Within rev-vdW-DF2, CdI2-type HfSe$_2$ (-0.8% [1$\bar{1}$00] uniaxial strain) is found to have a lowest ω$_{opt}$(Γ) (< 0 if imaginary) of 97.11 cm^-1.

rhombohedral BaPdHgIn (R3m) was studied in r2SCAN, where its lowest ω$_{opt}$(Γ) (< 0 if imaginary) equals 46.84 cm^-1.

Within PET-MAD-S 1.6 (machine-learned potential), tetragonal Hg$_4$SSe$_2$Te (P$\bar{4}$m2) (fixed Cd$_4$SSe$_2$Te cell) is found to have a lowest ω$_{opt}$(Γ) (< 0 if imaginary) of 13.79 cm^-1.

monoclinic InGaPSb (P2$_1$/m) was studied in HSE06, where its lowest ω$_{opt}$(Γ) (< 0 if imaginary) equals 25.32 cm^-1.

Within rVV10, monoclinic InAlSe$_3$ (C2/m) (under 1.5 GPa) is found to have a lowest ω$_{opt}$(Γ) (< 0 if imaginary) of 38.49 cm^-1.

hexagonal Mo$_2$Ir$_3$Co$_3$ (P$\bar{6}$m2) was studied in PET-OMat-S (machine-learned potential), where its lowest ω$_{opt}$(Γ) (< 0 if imaginary) equals 106.8 cm^-1.

Ag2ZnSiS4 (Pc) (-3% uniaxial strain along [001]) was studied in HSE06, where its lowest ω$_{opt}$(Γ) (< 0 if imaginary) equals 37.70 cm^-1.

Within MACE-MPA-0 (machine-learned potential), orthorhombic MgRuGa (Cmcm) is found to have a lowest ω$_{opt}$(Γ) (< 0 if imaginary) of 93.61 cm^-1.

Within r2SCAN+D3(BJ), triclinic SAt (P$\bar{1}$) is found to have a lowest ω$_{opt}$(Γ) (< 0 if imaginary) of 49.05 cm^-1.

Sc2MnAuC (P4/mmm) (at 2 GPa) was studied in PBEsol (remark: not the ground state), where its lowest ω$_{opt}$(Γ) (< 0 if imaginary) equals 97.57 cm^-1.

Within r2SCAN+D4, rhombohedral NaBiS$_2$ (R$\bar{3}$m) (fixed CuBiS$_2$ cell) is found to have a lowest ω$_{opt}$(Γ) (< 0 if imaginary) of -161.4 cm^-1, a one-third of the trace of the high-frequency dielectric tensor of 6.828, a n$_∞$ (orientational average) of 2.613 and a Δn (n$_e$ − n$_o$) of -1.005.

Within PET-OMat-S (machine-learned potential), orthorhombic Ca$_2$PdNiZn (Imm2) is found to have a lowest ω$_{opt}$(Γ) (< 0 if imaginary) of 90.97 cm^-1.

Within r2SCAN, monoclinic LiSn$_2$I$_5$ (C2) is found to have a lowest ω$_{opt}$(Γ) (< 0 if imaginary) of 28.18 cm^-1, a one-third of the trace of the high-frequency dielectric tensor of 6.841 and a n$_∞$ (orientational average) of 2.616.

Within PBEsol, monoclinic MgCd$_5$S$_6$ (Cm) ((010) biaxial strain, ε = -2.4%) is found to have a lowest ω$_{opt}$(Γ) (< 0 if imaginary) of 39.36 cm^-1.

Within rVV10, monoclinic Sn$_2$ZrF$_8$ (C2/m) is found to have a lowest ω$_{opt}$(Γ) (< 0 if imaginary) of 61.81 cm^-1.

Within r2SCAN, tetragonal AgCd$_2$AlTe$_4$ (I$\bar{4}$2m) (under 1.5 GPa) is found to have a lowest ω$_{opt}$(Γ) (< 0 if imaginary) of 29.19 cm^-1.

tetragonal Ga$_4$BAs$_5$ (I$\bar{4}$m2) was studied in GFN1-xTB (tight binding), where its lowest ω$_{opt}$(Γ) (< 0 if imaginary) equals 43.54 cm^-1.

trigonal Sn$_5$Si$_2$C (P3m1) was studied in r2SCAN, where its lowest ω$_{opt}$(Γ) (< 0 if imaginary) equals 34.48 cm^-1.

Within r2SCAN, rhombohedral PtSe (R3m) (under biaxial strain of +3% in the (0001) plane, other dimensions fixed) is found to have a lowest ω$_{opt}$(Γ) (< 0 if imaginary) of 68.80 cm^-1.

orthorhombic Cs$_2$CuCl (Cmcm) was studied in r2SCAN, where its lowest ω$_{opt}$(Γ) (< 0 if imaginary) equals 12.78 cm^-1.

hexagonal LaIrZn (P$\bar{6}$m2) was studied in HSEsol, where its lowest ω$_{opt}$(Γ) (< 0 if imaginary) equals 66.69 cm^-1.

Within PBEsol, cubic BaCrO$_3$ (Pm$\bar{3}$m) (fixed BaMoO$_3$ cell) is found to have a lowest ω$_{opt}$(Γ) (< 0 if imaginary) of -326.8 cm^-1.

Within PBEsol, monoclinic Pd$_5$Ge (C2/m) (fixed Cu$_5$Ge cell) is found to have a lowest ω$_{opt}$(Γ) (< 0 if imaginary) of 130.7 cm^-1.

Within SevenNet-0 (machine-learned potential), monoclinic Mg$_2$Zn$_2$TeS$_3$ (Cm) is found to have a lowest ω$_{opt}$(Γ) (< 0 if imaginary) of 55.37 cm^-1.

Within PBEsol, tetragonal LiAu$_2$SbS$_4$ (I$\bar{4}$) is found to have a lowest ω$_{opt}$(Γ) (< 0 if imaginary) of -31.70 cm^-1.

Within SevenNet-l3i5 (machine-learned potential), SrRuPb2O6 (R-3) is found to have a lowest ω$_{opt}$(Γ) (< 0 if imaginary) of 67.95 cm^-1.

monoclinic Pb$_2$Cd$_2$S$_3$Te (Cm) (+0.8% [010] uniaxial strain) was studied in PBEsol (remark: doubtful: this method may have relaxed the cell to another structure than the given one), where its lowest ω$_{opt}$(Γ) (< 0 if imaginary) equals 42.79 cm^-1.

rhombohedral MgCrBr$_6$ (R$\bar{3}$) was studied in r2SCAN, where its lowest ω$_{opt}$(Γ) (< 0 if imaginary) equals 68.03 cm^-1.

Within MACE-MPA-0 (machine-learned potential), rhombohedral Cs$_2$Sn$_2$O$_3$ (R$\bar{3}$m) is found to have a lowest ω$_{opt}$(Γ) (< 0 if imaginary) of 15.78 cm^-1.

tetragonal Ti$_2$HfVGe$_2$ (P$\bar{4}$m2) was studied in r2SCAN, where its lowest ω$_{opt}$(Γ) (< 0 if imaginary) equals 113.1 cm^-1.

Within PBEsol, LaSF (R-3m) is found to have a lowest ω$_{opt}$(Γ) (< 0 if imaginary) of 34.61 cm^-1, a one-third of the trace of the high-frequency dielectric tensor of 4.839, a n$_∞$ (orientational average) of 2.200 and a Δn (n$_e$ − n$_o$) of 0.038. Measurements on LaSF (tetragonal, PbFCl type, P4/nmm) find a refractive index of 2.06 (least principal value, immersion).

Within PBEsol, tetragonal AgAlSiSe$_4$ (I$\bar{4}$) is found to have a lowest ω$_{opt}$(Γ) (< 0 if imaginary) of 51.54 cm^-1.